When cesium hexachloroprotactinate(IV) (Cs₂PaCl₆) in P3̄m1 is calculated with r²SCAN+rVV10, the site moments (Pa) is 0.92 μB.
When C₄H₅N₃I₂ in P1̄ is calculated with r²SCAN+rVV10, the elastic constant (C24) is -0.1 GPa, the elastic constant (C25) is 0.6 GPa, the elastic constant (C26) is 7.1 GPa, the elastic constant (C34) is -1.3 GPa, the elastic constant (C35) is -0.8 GPa and the elastic constant (C36) is 0.5 GPa.
When GaZn₃Ir₂Ca₂ in Cm is calculated with r²SCAN, the colour CIELAB (L*) is 82, the colour CIELAB (a*) is -2, the colour CIELAB (b*) is 3 and the colour CIELAB (C*) is 3.
We ran r²SCAN+rVV10 on LaMg2MnGaP4 in Pnma and found that its largest atomic moment is 3.85 μB, its magnetisation is 0.00 T and its lead of parallel spins over the best other order is -258 meV per magnetic atom.
We ran r²SCAN on copper germanium sulfide (Cu₂GeS₃) in Fdd2 and found that its electron mass (along c) is 0.13 m_e, its electron mass (along a) is 0.14 m_e and its electron mass (along b) is 0.15 m_e.
We ran HSE06 on a defect pair of substitutional Se and substitutional Zn (Se_Si–Zn_Si) in c-silicon and found that its binding energy (positive if they attract) (Se_Si(+2) + Zn_Si(-1) → Se_Si–Zn_Si(+1)) is 1.92 eV and its binding energy (positive if they attract) (Se_Si(+1) + Zn_Si(-1) → Se_Si–Zn_Si(0)) is 2.42 eV.
We ran ωB97X on Cu2CdGeTe4 in I-42m (+1.6% uniaxial strain along [001]) and found that its volume is 29.3 Å³/atom.
When the S vacancy (V_S) in AgYSrS₃ in Pnma (4c (0.12, 0.25, 0.87)) is calculated with HSE06 (remark: further charges may be stable), the transition level above valence band (+2/0) is 0.72 eV and the transition level below conduction band (+2/0) is 1.67 eV.
When Mn₇YO₁₂ in Im3̄ is calculated with HSE06, the calculated gap of one spin is 5.11 eV.
In the lab, Rb2UF6 (phase not stated) shows a refractive index of 1.473 (least principal value). When Rb2UF6 in Cmcm is calculated with r²SCAN+U shifted to the HSE06 gap, the refractive index at long wavelengths is 1.52, the electronic permittivity is 2.31, the refractive index at 589 nm is 1.53, the birefringence at long wavelengths is 0.012, the birefringence at 589 nm is 0.010 and the Abbe number is 63.
We ran r²SCAN with HSE06 band edges on Te vacancy in Cu2HgSiTeS3 in Cm (in the growth that favours it most) and found that its formation energy with Fermi level in mid gap is 0.58 eV.
When KNi2In9 in P6/mmm is calculated with PBEsol, the shear modulus is 23 GPa and the Young's modulus is 61 GPa.
When 2D layered perovskite cesium antimony iodide is calculated with HSE06, the formation energy is -0.99 eV/atom.
We ran r²SCAN+rVV10 on Mg₃Te₂Se (3 1 0) in Cmc2₁ and found that its surface energy is 0.48 J/m2.
We ran HSE06 + spin-orbit coupling on hole carriers in chalcopyrite copper gallium telluride and found that its highest power factor over relaxation time (with a coefficient of at least 100 microvolt per K, 900 K) is 32 ×10¹⁰ W/(m K² s).
When ZrMg₅Sc₄ in P4/mmm is calculated with r²SCAN, the bulk modulus is 56 GPa.
When substitutional I on the Te site (I_Te) (site 1 of 2) in Hg₃Cd₃S₄Te₂ in P3m1 (1 out of 6) is calculated with r²SCAN+D4 (remark: doubtful), the substitution energy is -0.14 eV.
When Sn₄S₃Te in C2/m is calculated with HSE03, the calculated band gap is 0.00 eV.
We ran r²SCAN with HSE06 band edges on the Ba self-interstitial (Baᵢ) in Al₄BaS₇ in Pmn2₁ (at the chemical potential limit most favorable to the defect) (remark: further charges may be stable) and found that its formation energy with Fermi level at valence band top (charge +2) is -0.58 eV, its formation energy with Fermi level at valence band top (charge +1) is 2.64 eV and its formation energy with Fermi level at valence band top (charge 0) is 6.22 eV.
When HgCdSTe in P3m1 is calculated with LDA, the shear modulus (Hill average) is 14.36 GPa, the Young's modulus (Hill average) is 39.45 GPa, the elastic constant C11 is 72.11 GPa, the elastic constant C12 is 43.88 GPa, the elastic constant C13 is 37.47 GPa and the elastic constant C33 is 86.58 GPa.
In the lab, ScF3 (Pm-3m) shows a formation enthalpy of -389.4 kcal/mol (298 K). We ran r²SCAN on ReO3-type scandium fluoride and found that its formation energy is -4.26 eV/atom.
When CoBa₂N in I4/mcm (double counting: fixed, bands: r2scan, kelvin: 600) is calculated with r²SCAN+DMFT at 600 K with a fixed double counting, the magnetic ions' share of the states at the poorer edge of the gap by DMFT, taken as 0 if there is no gap or a wide band sets it is 0.00 %.
When CsNi(CN)2Cl in I4/mmm is calculated with r²SCAN, the largest spin moment within a sphere is 1.62 μB.
When TmTb₂Na₃S₆ in C2/m is calculated with r²SCAN, the electron density of states mass is 1.4 m_e, the effective density of conduction states at 300 K is 4.1e+19 per cm³, the distance to the next conduction band is 0.41 eV, the hole mass is 1.0 m_e, the hole density of states mass is 2.0 m_e and the effective density of valence states at 300 K is 7.1e+19 per cm³.
We ran r²SCAN on indium monosulfide (InS) in Pnnm (at 300 kelvin) and found that its lattice thermal conductivity within one 100 nm grain (a) is 1.7 W/(m K), its lattice thermal conductivity within one 100 nm grain (b) is 3.1 W/(m K) and its lattice thermal conductivity within one 100 nm grain (c) is 4.9 W/(m K).
We ran r²SCAN+rVV10 on orthorhombic YAlO₃(100) with a fcc Au(111) overlayer and found that its shortest distance across is 2.31 Å and its interface dipole is 0.781 eV.
When In₄Rh₂CaBa in Amm2 is calculated with r²SCAN, the bulk modulus is 57 GPa.
When U₂AgNa₃S₆ in C2/m is calculated with HSE06, the calculated band gap is 2.21 eV.
We ran r²SCAN on Ru₂CaAs₂ in I4/mmm and found that its colour CIELAB (L*) is 74, its colour CIELAB (a*) is 0.00, its colour CIELAB (b*) is 1 and its colour CIELAB (C*) is 1.
When Tl₂Ge₂S₅ in C2/c is calculated with G0W0 from r²SCAN, the calculated excess of the least direct gap over the band gap by G0W0, before the exciton is 0.03 eV.
We ran r²SCAN+rVV10 on C₄H₁₆Cl₂N₂O₁₀ in P2₁/c and found that its mean Bader basin volume (C) is 7.8 Å³, its mean Bader basin volume (H) is 3.8 Å³, its mean Bader basin volume (O) is 16.6 Å³, its mean Bader basin volume (N) is 10.1 Å³ and its mean Bader basin volume (Cl) is 5.4 Å³.
When CaBe2Ge2-type Pt₂SrAs₂ is calculated with r²SCAN, the density is 10.4 g/cm³.